Simulation summary

Crystal	Space group	Functional	Number of electrons in occupied 5d states per Ta atom	DOS-weighted average of E − E$_F$ over occupied Ta 5d states [eV]	Number of electrons in occupied 4d states per Ru atom	DOS-weighted average of E − E$_F$ over occupied Ru 4d states [eV]	Number of electrons in occupied 5d states per Au atom	DOS-weighted average of E − E$_F$ over occupied Au 5d states [eV]
tetragonal TaRu$_2$Au	P4/mmm	r²SCAN	3.8	-3.24	7.3	-2.59	9.4	-5.94